Compound  Symmetry  Theory  Result
rhombohedral Ba₂HfTiS₆ (barium hafnium titanium sulfide)  R-3m  r²SCAN  pressure coefficient of the band gap dE_g/dP -38.2 meV/GPa; calculated V(dE_g/dV) 2.33 eV; calculated change in the smallest direct energy gap per unit volumetric strain 2.33 eV; K 61.1 GPa
cubic CuV₂S₄ (copper vanadium sulfide)  F-43m  r²SCAN  pressure coefficient of the band gap dE_g/dP 3.6 meV/GPa; calculated V(dE_g/dV) -0.37 eV; normalized volume derivative of the magnetic moment, (V/M)(dM/dV) 1.00; K 102 GPa
monoclinic Ni(BF₄)₂  C2/c  r2SCAN+U+rVV10  pressure coefficient of the band gap dE_g/dP -7.5 meV/GPa; calculated V(dE_g/dV) 0.08 eV; calculated change in the smallest direct energy gap per unit volumetric strain 0.07 eV; normalized volume derivative of the magnetic moment, (V/M)(dM/dV) 0.00; K 11.2 GPa
cubic LaCuO₃ (lanthanum copper oxide)  Pm-3m  r²SCAN  pressure coefficient of the band gap dE_g/dP 4.0 meV/GPa; calculated V(dE_g/dV) -0.78 eV; calculated change in the smallest direct energy gap per unit volumetric strain -0.68 eV; normalized volume derivative of the magnetic moment, (V/M)(dM/dV) 0.16; K 194 GPa
YCrTiO6  Cc  r2SCAN+U  pressure coefficient of the band gap dE_g/dP -3.4 meV/GPa; calculated V(dE_g/dV) 0.50 eV; calculated change in the smallest direct energy gap per unit volumetric strain 0.47 eV; normalized volume derivative of the magnetic moment, (V/M)(dM/dV) 0.73; K 149 GPa
orthorhombic AgSbS  Pnma  r2SCAN+rVV10  pressure coefficient of the band gap dE_g/dP -58.4 meV/GPa; calculated V(dE_g/dV) 2.92 eV; calculated change in the smallest direct energy gap per unit volumetric strain 0.67 eV; K 49.9 GPa
C8H6Br2Cu2N4  P21/c  r2SCAN+rVV10  pressure coefficient of the band gap dE_g/dP 12.7 meV/GPa; calculated V(dE_g/dV) -0.25 eV; calculated change in the smallest direct energy gap per unit volumetric strain -0.60 eV; K 19.8 GPa
triclinic C₈H₁₆CoO₁₂  P-1  r2SCAN+U+rVV10  pressure coefficient of the band gap dE_g/dP -106 meV/GPa; calculated V(dE_g/dV) 2.21 eV; calculated change in the smallest direct energy gap per unit volumetric strain 1.97 eV; normalized volume derivative of the magnetic moment, (V/M)(dM/dV) 0.00; K 20.8 GPa
cubic Ba₂ScVO₆ (barium scandium vanadium oxide)  Fm-3m  r²SCAN  pressure coefficient of the band gap dE_g/dP 12.1 meV/GPa; calculated V(dE_g/dV) -1.99 eV; calculated change in the smallest direct energy gap per unit volumetric strain -2.03 eV; K 165 GPa
rhombohedral Ag₂MgMn₂O₆ (silver magnesium manganese oxide)  R-3  r2SCAN+U  pressure coefficient of the band gap dE_g/dP 1.4 meV/GPa; calculated V(dE_g/dV) -0.17 eV; calculated change in the smallest direct energy gap per unit volumetric strain -0.30 eV; normalized volume derivative of the magnetic moment, (V/M)(dM/dV) 0.38; K 121 GPa
monoclinic CsNi(SCN)₃  P2₁/c  r²SCAN  pressure coefficient of the band gap dE_g/dP -12.0 meV/GPa; calculated V(dE_g/dV) 0.18 eV; calculated change in the smallest direct energy gap per unit volumetric strain -0.17 eV; normalized volume derivative of the magnetic moment, (V/M)(dM/dV) 0.02; K 14.9 GPa
CsNiF3  R-3m  r2SCAN+U  pressure coefficient of the band gap dE_g/dP 29.3 meV/GPa; calculated V(dE_g/dV) -1.45 eV; calculated change in the smallest direct energy gap per unit volumetric strain -1.72 eV; normalized volume derivative of the magnetic moment, (V/M)(dM/dV) 0.02; K 49.5 GPa
tetragonal HfSnO₄ (hafnium tin oxide)  I4₁md  r²SCAN  pressure coefficient of the band gap dE_g/dP 42.7 meV/GPa; calculated V(dE_g/dV) -9.11 eV; calculated change in the smallest direct energy gap per unit volumetric strain -9.11 eV; K 213 GPa
MgCdSe2  P3m1  r2SCAN+rVV10  pressure coefficient of the band gap dE_g/dP 55.4 meV/GPa; calculated V(dE_g/dV) -2.88 eV; calculated change in the smallest direct energy gap per unit volumetric strain -2.88 eV; K 52.0 GPa
BaLaAgS3  C2/m  r2SCAN+rVV10  pressure coefficient of the band gap dE_g/dP -50.6 meV/GPa; calculated V(dE_g/dV) 2.85 eV; calculated change in the smallest direct energy gap per unit volumetric strain 2.81 eV; K 56.2 GPa
Ruddlesden–Popper Ba₃Sn₂O₇  -  r²SCAN  pressure coefficient of the band gap dE_g/dP 73.8 meV/GPa; calculated V(dE_g/dV) -9.26 eV; calculated change in the smallest direct energy gap per unit volumetric strain -9.06 eV; K 125 GPa